DFT results

Ag2BeSnSe4 [I-4] by DFT (r2SCAN) → refractive index for light polarized perpendicular to the c axis 2.877, refractive index for light polarized along the c axis 2.879
GaNb(PO₄)₂(SO₄) [Cc, No. 9] by DFT (r2SCAN) → refractive index n for polarisation along θ = 19° from z, φ = 180° from x 1.722, n (E ∥ b) 1.754, refractive index n for polarisation along θ = 71° from z, φ = 0° from x 1.773
beta-NaGaO₂ by DFT (r2SCAN) → n (E ∥ a) 1.713, n (E ∥ b) 1.691, refractive index for light polarized along the c axis 1.703
calcium lanthanum vanadium nitride (Ca₂LaVN₄) [Pmn2₁, No. 31] by DFT (r2SCAN) → n (E ∥ a) 2.495, n (E ∥ b) 2.330, refractive index for light polarized along the c axis 2.405
tungsten molybdenum selenide (WMo₂Se₆) [P3m1, No. 156] by DFT (r2SCAN) → refractive index for light polarized perpendicular to the c axis 3.867, refractive index for light polarized along the c axis 2.388